Calculated properties

crystal & symmetry & functional & result \\
\hline
CaMn$_3$Ge$_2$ & P6$_3$/mmc & r2SCAN & unscreened free-carrier plasma energy ħω_p 3.38 eV; lowest principal unscreened plasma frequency 3.25 eV; lowest plasmon energy ħω_pl 14.82 eV; opaque-surface solar absorptance α$_{sol}$ 54 %; visible light transmission (VLT) through a 10 nm film 32 %; energy width ΔE of the hyperbolic window 0.00 eV \\
Sm$_3$(BO$_3$)S$_3$ & P$\bar{1}$ & r2SCAN & largest phonon frequency in the Brillouin zone 1339 1/cm; highest LO phonon frequency at Γ 1339 1/cm; average phonon frequency 340 1/cm; equivalent Debye temperature for the first phonon frequency moment 653 K; widest phononic band gap 293 1/cm; zero-point energy 63.3 meV atom⁻¹ \\
Na3LiZnFeO6 & C2 & HSE06 & maximum absolute local magnetic moment on Fe (atomic-sphere integration) 2.73 μ_B; maximum absolute local magnetic moment on O (atomic-sphere integration) 0.28 μ_B; maximum absolute local magnetic moment on Zn (atomic-sphere integration) 0.14 μ_B \\
Ca2Rh4ZnGa3 & P-4m2 & r2SCAN & 4p orbital population per Ga atom (occupied states) 2.3; gallium 4p band centre (filled states only, Fermi level at zero) -2.82 eV \\